Task: estimate the r2SCAN meta-GGA result for tetragonal lanthanum ruthenium palladium germanide LaRuPdGe2 (I-4m2, no. 119).
Answer: density of states at the Fermi level 0.48 per eV per atom

Q: What does r²SCAN+rVV10 give for a (321)-oriented surface of cubic Ac2AgIn intermetallic (Fm-3m, no. 225)?
A: The surface formation energy is 0.94 J/m^2.

Task: estimate the DFT-LDA result for the point defect Al_B (next to 3 N) in orthorhombic B5N4As (Imm2, no. 44) (substitution level 1/25).
Answer: electronic density of states near the Fermi level (within about 0.4 eV) 0.028 states/eV per atom

Task: estimate the r2SCAN meta-GGA result for orthorhombic Ag2Au3Zn2 intermetallic (Immm, no. 71).
Answer: average Bader volume per Ag atom 16.3 Å³, average Bader volume per Au atom 19.7 Å³ and average Bader volume per Zn atom 12.6 Å³

Q: What does r²SCAN+rVV10 shifted to the HSE06 gap give for C11H13N3O8 (P-1)?
A: The direct-transition absorption onset at α = 1 × 10⁴ cm⁻¹ is 4.42 eV, the calculated absorption edge offset above Eg is 0.27 eV, the direct-transition absorption onset at α = 10 × 10⁴ cm⁻¹ is 5.24 eV, the optical absorption coefficient for vertical transitions at a wavelength of 589 nm is 0.00 per μm and the theoretical maximum power conversion efficiency of a 0.5 μm thick solar cell from direct absorption is 0.0 %.

Task: estimate the r²SCAN+rVV10 result for LuScS2Cl2 (Pmm2).
Answer: effective mass of electrons 1.60 m₀

Task: estimate the r²SCAN+rVV10 result for triclinic C7H14N4O5S (P1, no. 1).
Answer: effective mass of electrons 3.30 m₀

Q: What does r2SCAN meta-GGA give for monoclinic Ag6InAl2 intermetallic (C2/c, no. 15)?
A: The ρλ product along the least favorable axis is 15.0 ×10⁻¹⁶ Ω m².